First-principles data

Calculations on the (011) surface of Au4Tl3Sn4 (space group Immm) with DFT (r2SCAN) (remark: on (011), next to Sn) yield a r2SCAN activation energy for NH₃ dissociation from the gas phase of 1.51 eV, an Ea(NH₃* dissociation, r2SCAN) of 1.90 eV, a TS energy for NH₃ bond scission calculated with the r2SCAN meta-GGA of 1.507 eV and an adsorption energy ΔE_ads of NH₃ dissociated into neighboring fragments, calculated with r2SCAN of 0.90 eV. With DFT (r2SCAN), we obtain for the (112) surface plane of La₄OSb₂ (space group I4/mmm) (remark: on (112), with the saddle 0.21 eV below the gas) a r2SCAN activation energy for NH₃ dissociation from the gas phase of 0.00 eV. With DFT (r2SCAN), we obtain for the (210) surface plane of MnSiZr (space group Pnma) (remark: on (210), with the saddle 0.02 eV below the gas) a r2SCAN activation energy for NH₃ dissociation from the gas phase of 0.00 eV.